[r²SCAN+rVV10] RbSb in P2_1/c: volume of the unit cell = 662.1 Å³, number of formula units Z = 8, volume per atom = 41.38 Å³
[SevenNet-0 (machine-learned potential)] CrSi2-type TaGe2: volume of the unit cell = 147.7 Å³, number of formula units Z = 3, volume per atom = 16.42 Å³
[PBEsol] NaSrTiNbO6 in F-43m: volume of the unit cell (Z = 4) = 481.3 Å³
[r2SCAN] PtSc2TcO6 in Cmmm: volume of the unit cell (20 atoms) = 231.0 Å³, volume per atom = 11.55 Å³
[PET-OMAD-S (machine-learned potential)] cubic Na2MoO4: volume of the unit cell = 755.1 Å³, number of formula units Z = 8
[r2SCAN] TaW7 in P4/mmm: volume of the unit cell (8 atoms) = 128.9 Å³
[r2SCAN] RaSnO3 in P6_3/mmc: volume of the unit cell (Z = 6) = 456.3 Å³
[MS0] LaTlSeTe in R3m: volume of the unit cell (hexagonal axes) = 421.1 Å³, number of atoms in the cell = 12, volume per atom = 35.09 Å³
[r2SCAN] Sr2FeOsO6 in P2_1/c: volume of the unit cell (Z = 2) = 243.2 Å³
[HSE06] Li2LaBiSe4 in P2/m: volume of the unit cell (Z = 1) = 199.0 Å³
[PBEsol] YIr3C in Pm-3m: volume of the unit cell = 72.15 Å³, number of atoms in the cell = 5, volume per atom = 14.43 Å³
[r2SCAN] Co3Zn in P4/mmm: volume of the unit cell = 45.72 Å³, number of formula units Z = 1, volume per atom = 11.43 Å³